Computed values

At the r2SCAN level, the 99Ru Mössbauer effect in tetragonal YTi$_{2}$Ru$_{3}$ intermetallic (space group P4/mmm) shows a mean IS (vs. metallic Ru) of -0.03 mm/s.
According to r2SCAN, tetragonal BaAu$_{2}$F$_{8}$ (barium gold fluoride) (space group I$\bar{4}$) (remark: signs depend on the cell's orientation) has an ionic part of the EO coefficient r$_{51}$ of 0.60 pm/V, an ionic part of the EO coefficient r$_{63}$ of 0.75 pm/V, an ionic part of the EO coefficient r$_{13}$ of 0.44 pm/V and an ionic part of the EO coefficient r$_{41}$ of 0.07 pm/V.
At the r2SCAN level, monoclinic Sc$_{2}$SCl$_{2}$ (space group C2/m) shows a ΔH$_{f}$ of -2.22 eV per atom.
According to r2SCAN, tetragonal Sr$_{2}$CoRu$_{3}$Si$_{4}$ (strontium cobalt ruthenium silicide) (space group P$\bar{4}$m2) has an unscreened Drude plasma frequency ħω_p of 3.27 eV, a minimum unscreened plasma energy over polarizations of 3.08 eV, a lowest plasmon energy ħω_pl of 14.55 eV, a total solar absorptance of an opaque surface of 52 %, a VLT (10 nm film) of 34 % and a bandwidth of hyperbolic dispersion of 0.00 eV.
At the r2SCAN level, Nd3NiGaS7 (space group P63) shows an incompressibility of 63 GPa.
According to HSE06 with spin–orbit coupling, holes in hexagonal Li$_{2}$Sb (lithium antimonide) (space group P$\bar{6}$2c) has a maximum power factor divided by relaxation time at 300 K of 1.6 ×10¹⁰ W/(m K² s), a maximum power factor divided by relaxation time at 600 K of 2.1 ×10¹⁰ W/(m K² s) and a maximum power factor divided by relaxation time at 900 K of 2.4 ×10¹⁰ W/(m K² s).
According to r2SCAN, cubic Mn$_{5}$PdS$_{8}$ (manganese palladium sulfide) (space group F$\bar{4}$3m) has a shear modulus of 21.3 GPa, an elastic modulus of 58.5 GPa, a Poisson ratio (ν) of 0.37, a mass density of 4.15 g/cm3, a bulk modulus of 76.9 GPa and a universal elastic anisotropy index of 2.2.
At the r2SCAN level, monoclinic Pt$_{4}$Au$_{2}$Si$_{7}$ (platinum gold silicide) (space group C2/m) shows a maximum ρλ over the transport axes of 126 ×10⁻¹⁶ Ω m².
According to r2SCAN, triclinic AlAg$_{2}$SbS$_{4}$ (space group P1) (remark: signs depend on the cell's orientation) has an electronic contribution to the Pockels coefficient r$_{52}$ of -2.26 pm/V, an electronic contribution to the Pockels coefficient r$_{63}$ of -2.40 pm/V, an electronic contribution to the Pockels coefficient r$_{11}$ of -2.65 pm/V, an electronic contribution to the Pockels coefficient r$_{62}$ of -1.01 pm/V, an electronic contribution to the Pockels coefficient r$_{53}$ of -0.19 pm/V and an electronic contribution to the Pockels coefficient r$_{23}$ of -0.72 pm/V.
According to HSE06+D3, trigonal TeAsF (space group P3m1) has a minimum optical phonon frequency ω$_{min}$ at the Γ point (imaginary modes negative) of -55.22 cm^-1.
At the PBEsol level, Na5H4F (space group R-3m) shows a direction-averaged hole mass m$_{h}$ (harmonic mean) of 2.103 mₑ.
At the r2SCAN level, rhombohedral Hf$_{2}$Ta$_{2}$NbC$_{5}$ (hafnium tantalum niobium carbide) (space group R3m) shows a mass density of 12.42 g/cm3, an energy relative to the most stable decomposition products of 24 meV per atom, a cohesive energy per atom of 8.16 eV per atom and a N(E$_{F}$) of 0.24 per eV per atom.